First-principles data

hexagonal vanadium(II) sulfide (P6_3/mmc) was studied in r²SCAN, where its max. atomic moment equals 2.22 Bohr magnetons, its saturation magnetisation μ_0M_s equals 0.00 T and its energy of the lowest non-ferromagnetic order relative to the ferromagnetic state equals -353 meV per magnetic atom. tetragonal Ta-W compound TaW3 (P4/mmm) was studied in GGA-PBEsol, where its volume per atom equals 16.1 Å^3/atom. Within r²SCAN, monoclinic FeRhAs4 (iron rhodium arsenide) (P2/m) is found to have an incompressibility of 135 GPa. orthorhombic Ni-Fe-Co compound Ni8FeCo (Cmmm) was studied in r²SCAN, where its electronic DOS in a window of about ±0.2 eV centered on the Fermi energy equals 0.957 states/eV per atom, its spin polarization P close to the Fermi level equals -71.70 % and its maximum atom-resolved spin moment equals 3.047 Bohr magnetons. Within r²SCAN+rVV10, P4_2/mnm GeO2(100) covered by P4_2/nmc ZrO2(100) is found to have a work of interfacial separation of 0.58 J m-2, a d_min (film–substrate) of 2.48 angstrom and an interface dipole of 0.04 eV. A Co atom occupying a Mg lattice site in orthorhombic Rb4Mg3H10 (rubidium magnesium hydride) (Cmce) (lattice site 4a (0 0 0), host decomposition products as atomic reservoirs) was studied in r²SCAN with HSE06 band edges (remark: further charges may be stable), where its energy of formation for net charge +3 with the electron chemical potential at the VBM equals -4.09 eV, its energy of formation for net charge +1 with the electron chemical potential at the VBM equals -2.76 eV, its energy of formation for net charge 0 with the electron chemical potential at the VBM equals 0.49 eV and its energy of formation for net charge -1 with the electron chemical potential at the VBM equals 4.20 eV. rhombohedral gallium(III) selenate (R-3) was studied in HSE, where its magnetic moment per atom equals 0.00 μB per atom. Within r²SCAN, orthorhombic EuMgH4 (europium magnesium hydride) (Cmc2_1) is found to have a B/G of 1.45, a P-wave velocity VP of 4.39 km s⁻¹, a transverse wave speed cT of 2.63 km s⁻¹, an average elastic wave velocity vm of 2.91 km s⁻¹, a TD of 382 K and a theoretical minimum κL of 1.0 W m⁻¹ K⁻¹. Within r²SCAN, orthorhombic Sr2Ca5Sn3N2 (strontium calcium tin nitride) (Cmmm) is found to have a magnitude of e²qQ/h at the N site of 0.683 MHz and a highest N NQR frequency of 0.593 MHz. m = 4 monophosphate tungsten bronze W2O8P was studied in r²SCAN+U, where its n(W 5d) per atom summed over filled states equals 3.1, its EF-referenced center of mass of the occupied W 5d partial DOS equals -6.40 eV, its n(P 3p) per atom summed over filled states equals 1.0, its EF-referenced center of mass of the occupied P 3p partial DOS equals -7.74 eV, its n(O 2p) per atom summed over filled states equals 4.9 and its EF-referenced center of mass of the occupied O 2p partial DOS equals -5.32 eV. A F atom occupying an O lattice site next to a Ge atom occupying an Y lattice site in cubic yttrium sesquioxide (Ia-3) was studied in r²SCAN, where its E(2+/0) - E_VBM equals 2.55 eV, its E(0/−) - E_VBM equals 3.85 eV and its E(−/2−) - E_VBM equals 4.26 eV. Zr on Ac's site in AcSF (P4/nmm) was studied in r²SCAN with HSE06 band edges (remark: further charges may be stable), where its 300 K emission peak width (FWHM) for capture of a VBM hole by the 0 charge state equals 0.44 eV.